DFT results

Q: What does r2SCAN with HSE06 band edges give for interstitial Si in α-CaSiN$_2$?
A: The unpaired electrons (charge +4) is 0.00, the unpaired electrons (charge +2) is 0.00, the unpaired electrons (charge 0) is 0.00, the unpaired electrons (charge -1) is 1 and the unpaired electrons (charge -2) is 0.00.